Calculated properties

When an isolated sheet of SbVSe<sub>4</sub> (No. 10) (1 layer thick) is calculated with PBE+D3(BJ), the cleavage energy is 0.50 J m⁻².